Calculated properties

We ran r²SCAN+rVV10 on Ru3Zn2Si in Cmmm and found that its volume of the conventional unit cell is 155.0 Å³, its number of formula units Z is 2 and its volume per atom is 12.92 Å³. We ran r2SCAN on Ca2Fe12P7 in Pm and found that its volume of the conventional unit cell is 272.8 Å³ and its number of atoms in the cell is 21. When BaMgCu in P-6m2 is calculated with LDA, the volume of the conventional unit cell (Z = 1) is 83.37 Å³. When KGeSb in P3m1 is calculated with LDA, the volume of the conventional unit cell (3 atoms) is 89.01 Å³ and the volume per atom is 29.67 Å³. When ErPdGa2 in Cmcm is calculated with r2SCAN, the volume of the conventional unit cell (Z = 4) is 286.6 Å³. We ran SevenNet-l3i5 (machine-learned potential) on Ru2Cu in P4/mmm and found that its volume of the conventional unit cell is 48.78 Å³, its number of formula units Z is 1 and its volume per atom is 16.26 Å³. When CoPb in Pm-3m is calculated with WC, the volume of the conventional unit cell is 34.24 Å³ and the number of formula units Z is 1. When MgSc2SiO6 in R-3 is calculated with r2SCAN, the volume of the conventional unit cell (hexagonal axes, Z = 3) is 295.1 Å³. When orthorhombic tridymite (SiO2) in C2221 is calculated with MACE-MPA-0 (machine-learned potential), the volume of the conventional unit cell (Z = 8) is 379.2 Å³ and the volume per atom is 15.80 Å³. When Pd7Au in C2/m is calculated with EAM (force field), the volume of the conventional unit cell is 240.6 Å³ and the number of atoms in the cell is 16. We ran MACE-MPA-0 (machine-learned potential) on ZrTi2N2O in I4mm and found that its volume of the conventional unit cell (12 atoms) is 129.7 Å³. We ran r2SCAN on V2PdGa in P4/mmm and found that its volume of the conventional unit cell is 55.09 Å³ and its number of formula units Z is 1. We ran optB86b-vdW on ZrNi2Sn in Fm-3m and found that its volume of the conventional unit cell (16 atoms) is 246.8 Å³. When TiCo4P2 in P4_2/mnm is calculated with PBEsol, the volume of the conventional unit cell (Z = 2) is 155.7 Å³. We ran PBE on SrHF in F-43m and found that its volume of the conventional unit cell is 202.5 Å³, its number of atoms in the cell is 12 and its volume per atom is 16.88 Å³. When AgCl in P4_2/mnm is calculated with PBEsol, the volume of the conventional unit cell is 213.1 Å³, the number of formula units Z is 4 and the volume per atom is 26.64 Å³. When CdIn3AsTe4 in P1 is calculated with r²SCAN+rVV10, the volume of the conventional unit cell (Z = 1) is 302.3 Å³. When V8Co in I4/mmm is calculated with r²SCAN+rVV10, the volume of the conventional unit cell (Z = 2) is 228.2 Å³. We ran r2SCAN on Ir2Si in Pnma and found that its volume of the conventional unit cell (Z = 4) is 161.4 Å³. We ran r2SCAN on MnZr3N5 in P2_1/m and found that its volume of the conventional unit cell is 241.2 Å³, its number of formula units Z is 2 and its volume per atom is 13.40 Å³. When Zn2C in P63/mmc is calculated with r²SCAN+SOC, the volume of the conventional unit cell (Z = 2) is 83.65 Å³. We ran PBEsol on YAlO3 in Pnma and found that its volume of the conventional unit cell (Z = 4) is 202.6 Å³. We ran Stillinger-Weber (force field) on Cd3S2Te in P3m1 and found that its volume of the conventional unit cell (6 atoms) is 165.6 Å³. We ran r2SCAN on Ti3SnO8 in Immm and found that its volume of the conventional unit cell (24 atoms) is 260.1 Å³. We ran PBE on WFe2B3 in Cmcm and found that its volume of the conventional unit cell is 212.2 Å³ and its number of formula units Z is 4. We ran PBEsol on Fe3AlGe2 in Cmmm and found that its volume of the conventional unit cell is 166.6 Å³ and its number of atoms in the cell is 12. We ran PBEsol on CsAu3S2 in P-3m1 and found that its volume of the conventional unit cell (Z = 1) is 171.2 Å³. We ran PBEsol on Hf2SnSiO8 in Pm and found that its volume of the conventional unit cell is 134.0 Å³ and its number of formula units Z is 1. When Hf4SiC2 in Cmcm is calculated with r2SCAN, the volume of the conventional unit cell (28 atoms) is 431.8 Å³. When Sc2CuS in Cmcm is calculated with r2SCAN, the volume of the conventional unit cell (16 atoms) is 283.8 Å³ and the volume per atom is 17.74 Å³. When YAgSi2 in Cmcm is calculated with r2SCAN, the volume of the conventional unit cell (Z = 4) is 298.7 Å³. We ran rev-vdW-DF2 on Na3HO in P63mc and found that its volume of the conventional unit cell is 159.4 Å³ and its number of formula units Z is 2.